First-principles data

1. ScZrGa in P6_3/mmc, No. 194: DFT-r2SCAN average volume per atom 20.2 Å3/atom